Computed values

1. SrZnOSe [P63mc]: DFT (r2SCAN) electron effective mass in the ab plane 0.18 mₑ, electron effective mass along [001] 0.40 mₑ
2. MgZnTi2O6 [R3]: DFT (r2SCAN) c_V(298 K) 0.660 J/(g K)
3. MgGeAs2 [I-42d], antimony at the germanium position: hybrid DFT (HSE06) (+/0) defect level above the top of the valence band 1.39 eV, (+/0) defect level below the bottom of the conduction band 0.14 eV
4. La2Mg3Al [R-3m]: DFT (r2SCAN) G 27.2 GPa, Young's modulus of elasticity 67.6 GPa, Poisson coefficient 0.24, mass density 3.95 g/cc, B 44.1 GPa, A^U 0.04
5. melt-quenched amorphous 59La2O3–41Nb2O5 (mol%): r2SCAN+rVV10 (remark: a learned potential made the glass) ion-clamped dielectric constant 4.28, static dielectric constant (electronic + ionic) 24.6
6. C5H12CuIN2S [P-1], electrons: HSE06 + spin-orbit coupling absolute Seebeck coefficient S(T = 300 K) at doping level N = 1e+18 cm⁻³ -544 μV K⁻¹, absolute Seebeck coefficient S(T = 300 K) at doping level N = 1e+19 cm⁻³ -351 μV K⁻¹, absolute Seebeck coefficient S(T = 300 K) at doping level N = 1e+20 cm⁻³ -189 μV K⁻¹, absolute Seebeck coefficient S(T = 300 K) at doping level N = 1e+21 cm⁻³ -81 μV K⁻¹
7. MgNi2Al [Fm-3m]: DFT (r2SCAN) ω_p 6.92 eV, rms electron group velocity at E_F 6.59 ×10⁵ m/s, ρ_0λ product 6.99 ×10⁻¹⁶ Ω m²
8. Pd5TlP [P4/mmm]: DFT (r2SCAN) CIE 1976 lightness 83, a* coordinate in CIELAB color space -4, colour coordinate b* 5, C*_ab 6
9. CrZrF6 [I4/mmm]: r2SCAN+U hull distance 37 meV/atom, mass density 3.06 g/cc
10. In0.75Al0.0625Ga0.1875As/In0.6875Ga0.3125As0.875Sb0.125 interface, strained to In0.875Al0.125As (001): HSE06 + spin-orbit coupling ΔE_c (In0.6875Ga0.3125As0.875Sb0.125 relative to In0.75Al0.0625Ga0.1875As) -0.0410 eV, ΔE_v (In0.75Al0.0625Ga0.1875As relative to In0.6875Ga0.3125As0.875Sb0.125) -0.160 eV, calculated E_g(In0.75Al0.0625Ga0.1875As) 0.436 eV, calculated E_g(In0.6875Ga0.3125As0.875Sb0.125) 0.235 eV
11. Y6InSi2Se3 [C2/m]: r2SCAN+rVV10 Re ε_r at 633 nm wavelength 2.9, ε″(633 nm) 11
12. AlAs, Au migration by the interstitial mechanism, zinc-blende, charge +1: CCSD(T) embedded in RPA+ (remark: The region's orbitals weren't clearly set apart from the rest in both structures, so the two regions may not be alike) E_m (3D) 0.32 eV
13. HfTa3Mn4 [P4/mmm]: DFT (r2SCAN) density of states at the Fermi level 0.56 per eV per atom
14. Pr2Be2GeO7 [P-421m]: DFT (r2SCAN) (remark: 4f levels left out) hull distance 0.0 meV/atom, mass density 5.62 g/cc
15. CaPdAgGe2 [I-4m2]: DFT (r2SCAN) Ca-site V_zz 0.10 ×10²¹ V/m², electric field gradient asymmetry η at the calcium nucleus 0.00, Ca quadrupolar coupling constant C_Q (absolute value) 0.099 MHz, highest nuclear quadrupole resonance frequency of calcium 0.021 MHz, Pd-site V_zz 1.58 ×10²¹ V/m², electric field gradient asymmetry η at the palladium nucleus 0.00
16. MnFe3Al4 [Im-3m], no spin: DFT (r2SCAN) V/N 11.6 Å³ per atom
17. Sr2YBiO6 [P21/c]: DFT (r2SCAN) phonon contribution to the Helmholtz free energy (T = 50 K) 52 meV/atom, phonon contribution to the Helmholtz free energy (T = 100 K) 50 meV/atom, phonon contribution to the Helmholtz free energy (T = 200 K) 38 meV/atom, phonon contribution to the Helmholtz free energy (T = 298 K) 17 meV/atom, phonon contribution to the Helmholtz free energy (T = 600 K) -86 meV/atom, phonon contribution to the Helmholtz free energy (T = 1000 K) -280 meV/atom
18. Ac2H4Se [R-3m]: DFT (r2SCAN) barycentre of the filled part of the Se 4p band referenced to the valence band edge E_v -1.40 eV
19. HfTiZr2N [Pmmm]: DFT (LDA) V/N 16.5 Å³ per atom
20. Ag2ZnMnO4 [P2/m]: r2SCAN+U electron effective mass m* 1.50 mₑ
21. Cs2RbVF6 [R-3m]: r2SCAN + spin-orbit coupling net spin magnetization 0.12 T
22. YIn3N4 [P3m1]: DFT (r2SCAN) mass density 6.60 g/cc, ΔE vs. competing phases 27 meV/atom, E_coh per atom 4.35 eV per atom, total DOS at the Fermi energy 0.10 per eV per atom
23. B8O [Pm]: DFT (r2SCAN) root-mean-square displacement of B along one axis at 298 K 0.056 Å, root-mean-square displacement of O along one axis at 298 K 0.055 Å
24. Ra3Sc2O5F2 [I4/mmm]: r2SCAN + spin-orbit coupling valence-band spin splitting Δ_v 0.00 meV, coefficient α of the SOC-induced valence-band spin splitting 0.00 eV Å, conduction-band spin splitting 0.00 meV, conduction-band spin-splitting coefficient α 0.00 eV Å
25. ScTiO3 [R-3]: r2SCAN+U E(VB) − E(VB−1) in the spin channel of the valence-band maximum 0.01 eV
26. VTe2 [P-3m1]: PBEsol+DMFT at 600 K with a fixed double counting share of the density of states projected onto magnetic ions at the poorer gap edge in dynamical mean-field theory (0 if there is no gap or a wide band sets it) 0.00 %
27. TiCrNi6 [P-6m2]: DFT (r2SCAN) ρλ figure of merit along the worst transport axis 19.4 ×10⁻¹⁶ Ω m²
28. AuCm3O6 [P-1]: DFT (r2SCAN) electron effective mass m* 1.90 mₑ
29. Nowotny–Juza LiCdAs: DFT (r2SCAN) hull distance 0.0 meV/atom, E_coh per atom 2.43 eV per atom, mass density 5.21 g/cc
30. ThPuO4 [R-3m]: DFT (r2SCAN) hole effective mass in the ab plane 9.9 mₑ, hole mass parallel to the c-axis 5.4 mₑ
31. cubic AlSb (110) on cubic InP (110): r2SCAN+rVV10 with HSE06 band edges ΔE_v (AlSb relative to InP) 0.74 eV
32. K2SrZn2H8 [R-3m]: DFT (r2SCAN) K-site V_zz -0.36 ×10²¹ V/m², electric field gradient asymmetry η at the potassium nucleus 0.00, K quadrupolar coupling constant C_Q (absolute value) 0.521 MHz, highest nuclear quadrupole resonance frequency of potassium 0.261 MHz, Sr-site V_zz -5.10 ×10²¹ V/m², electric field gradient asymmetry η at the strontium nucleus 0.00